1. PtCu3 (space group I4/mmm, no. 139): v2-sregTM electronic DOS in a window of about ±0.4 eV centered on the Fermi energy 0.318 states/eV per atom
2. L12 TaCo3 (space group Pm-3m): mBEEF electronic DOS in a window of about ±0.4 eV centered on the Fermi energy 0.694 states/eV per atom